DFT results

Crystal & Symmetry & System & Theory & Remark & Density of states within about 0.4 eV of the Fermi level [states/eV per atom] \\
\hline
AuIn2 & I4/mcm & - & WC & doubtful & 0.330 \\
ordered Ta0.5Nb0.5C & P-1 & - & DFT-r2SCAN & - & 0.329 \\
NbRh2Al3 & P4/mmm & - & r²SCAN+SOC & - & 0.353 \\
Ru2IrSi3 & P4/mmm & neutral vacant iridium site, 24-atom supercell & BEEF-vdW & - & 0.290 \\